First-principles data

Calculations on wurtzite InAs (P63mc) with r²SCAN+SOC (remark: The undoped crystal's own electrons and holes change the coefficient by 10 μV/K or more up to 10¹⁸ per cm³ at 300 K, up to 10¹⁹ at 600 K and up to 10¹⁹ at 900 K, and the second set's often at heavier doping and lower temperature too. Those values, of which some even have their sign reversed, hang on the gap, and on giving electrons and holes the same relaxation time. r2SCAN usually makes a gap too narrow. HSE06 gives these bands a gap of 0.36 eV) yield an undoped Seebeck coefficient at 300 K in the density-of-states scattering model of -144 μV K⁻¹, an undoped Seebeck coefficient at 600 K in the density-of-states scattering model of -71 μV K⁻¹ and an undoped Seebeck coefficient at 900 K in the density-of-states scattering model of -52 μV K⁻¹.
Calculations on FeTe3O7Cl (P21/c) with r²SCAN+U+rVV10 yield a bulk modulus K of 40 GPa.
With PBE0, we obtain for matlockite-type BiOCl a formation energy per atom of -1.25 eV per atom. In experiments on BiOCl (P4/nmm), the formation enthalpy is -365.3 kJ/mol (E0_1 type, 298 K).
With r²SCAN+SOC, we obtain for electrons in Sr4Hf3ZrO12 (P-1) a maximum PF/τ at 300 K with a Seebeck coefficient of at least 100 μV/K in magnitude of 8.9 ×10¹⁰ W/(m K² s).
Calculations on Li3AgI4 (Pmm2) with HSE yield a volume of 33.6 A^3/atom.
Calculations on ScZrP2 (I41/amd) with GGA-PBEsol yield a N(E) within ~0.2 eV of EF of 0.339 states/eV per atom, an arithmetic mean of the Voigt and Reuss shear moduli of 78.43 GPa, an isotropic Young's modulus in the Voigt–Reuss–Hill (VRH) scheme of 195.0 GPa, a stiffness matrix element C11 of 314.1 GPa, a stiffness matrix element C12 of 34.38 GPa and a stiffness matrix element C13 of 35.52 GPa.
Calculations on Ba2MgSnS5 (Cmc21) with r²SCAN+rVV10 yield a total-energy difference E(nonpolar reference) − E(polar) of 103 meV per atom.
Calculations on Ca3Cu4Ga2 (C2/m) with r²SCAN yield a formation energy per atom of -0.31 eV per atom.